First-principles data

tribasic lead sulfate (Pb4O2(SO4)(OH)2) was studied in r2SCAN + SOC, where its spin-orbit-induced spin splitting in the valence band equals 0.00 meV, its k-linear spin-splitting coefficient of the valence band equals 0.00 eV Å, its magnitude of the conduction-band spin splitting equals 0.00 meV and its k-linear conduction-band spin-splitting coefficient equals 0.00 eV Å. the thallium bismuth bromide TlBiBr4 (space group C2/c, #15) was studied in r2SCAN + SOC, where its spin-orbit-induced spin splitting in the valence band equals 0.00 meV, its k-linear spin-splitting coefficient of the valence band equals 0.00 eV Å, its magnitude of the conduction-band spin splitting equals 0.00 meV and its k-linear conduction-band spin-splitting coefficient equals 0.00 eV Å. TlBa3RhO6 (space group R-3c) was studied in r2SCAN + SOC, where its spin-orbit-induced spin splitting in the valence band equals 0.00 meV, its k-linear spin-splitting coefficient of the valence band equals 0.00 eV Å, its magnitude of the conduction-band spin splitting equals 0.00 meV and its k-linear conduction-band spin-splitting coefficient equals 0.00 eV Å. Within r2SCAN + SOC, the rubidium protactinium chloride RbPaCl6 (space group R-3m, #166) is found to have a spin-orbit-induced spin splitting in the valence band of 0.00 meV, a k-linear spin-splitting coefficient of the valence band of 0.00 eV Å, a magnitude of the conduction-band spin splitting of 0.00 meV and a k-linear conduction-band spin-splitting coefficient of 0.00 eV Å.